Compound  Symmetry  System  Method  Ratio of the frequencies just above and just below the lowest phonon gap in r2SCAN (1 for a gapless spectrum)  E$_{ZPE}$ (r2SCAN) [meV atom⁻¹]  r2SCAN vibrational entropy at 298 K [J/(mol K)]  Centroid of the Al-projected phonon DOS calculated with r2SCAN [cm^-1]  Al-sublattice mean force constant at the r2SCAN level [N/m]  1D u$_{rms}$(Al) at 0 K (r2SCAN) [Å]
AlRh(BO$_3$)$_2$  R$\bar{3}$  element: Al  r2SCAN, harmonic  1.19  110.8  103  405  289  0.0418